1. non-crystalline hafnium silicon aluminum oxide (Si/(Hf+Si+Al) = 0.37, Al/(Hf+Si+Al) = 0.23): r2SCAN+rVV10 (remark: a learned potential made the glass) density d 5.45 g cm⁻³
2. TaMo2N3 [R32]: PET-MAD-S 1.6 (machine-learned potential) incompressibility 237 GPa
3. rhombohedral Zn$_6$Ga$_8$Sn [R-3]: r2SCAN meta-GGA 450 nm reflectance 87 %, 550 nm reflectance 86 %, 633 nm reflectance 85 %, 650 nm reflectance 85 %
4. Pm-3m LuMg(100) on C2/c PaCl5(110): r2SCAN+rVV10 d$_{min}$ (film–substrate) 2.57 angstrom, interfacial dipole -2.37 eV